Calculated properties

CsSnI3 (space group Cmcm) / DFT (r2SCAN) / cell volume V (20 atoms) 910.6 Å³
Ti<sub>2</sub>TaN<sub>3</sub> (space group Immm) / DFT (r2SCAN) / cell volume V (12 atoms) 118.7 Å³
NbSi<sub>2</sub> (niobium disilicide) (space group Cmcm) / DFT (LDA) / cell volume V 176.2 Å³ / number of formula units Z 4
zincblende scandium(III) nitride / DFT-PBEsol / cell volume V 113.4 Å³ / number of formula units Z 4
NaLiGe<sub>2</sub>Br<sub>6</sub> (space group C2/c) / r2SCAN+rVV10 / cell volume V 1169 Å³ / number of atoms in the cell 40
Na3TaSe4 (space group I-43m) / r2SCAN+rVV10 / cell volume V (16 atoms) 405.0 Å³
Ta<sub>2</sub>O<sub>5</sub> (ditantalum pentoxide) (space group I4/mmm) / MACE-MPA-0 (machine-learned potential) / cell volume V (14 atoms) 265.5 Å³
Tl<sub>2</sub>MnCrF<sub>6</sub> (space group I4/mmm) / r2SCAN+U / cell volume V 307.2 Å³ / number of formula units Z 2 / volume per atom 15.36 Å³
Co<sub>13</sub>Ge<sub>3</sub> (space group Pm-3m) / DFT (r2SCAN) / cell volume V 180.6 Å³ / number of formula units Z 1 / volume per atom 11.29 Å³
wurtzite gallium monoarsenide (space group P6<sub>3</sub>mc) / bond-order (force field) / cell volume V 90.86 Å³ / number of formula units Z 2 / volume per atom 22.71 Å³
AlB2-type WB2 (space group P6/mmm) / BLYP / cell volume V 27.68 Å³ / number of formula units Z 1
K4CdP2 (space group R-3m) / r2SCAN+rVV10 / cell volume V (hexagonal axes) 742.4 Å³ / number of atoms in the cell 21
MgCu<sub>2</sub>SnTe<sub>4</sub> (space group P-42m) / DFT (r2SCAN) / cell volume V (Z = 1) 239.6 Å³ / volume per atom 29.95 Å³
SbTe3 (space group Cmcm) / r2SCAN+rVV10 / cell volume V (16 atoms) 510.1 Å³ / volume per atom 31.88 Å³
YNi<sub>2</sub>Ge<sub>2</sub> (space group I4/mmm) / DFT (r2SCAN) / cell volume V 159.0 Å³ / number of atoms in the cell 10
SnTaSbO6 (space group C2) / hybrid DFT (HSE06) / cell volume V 463.6 Å³ / number of atoms in the cell 36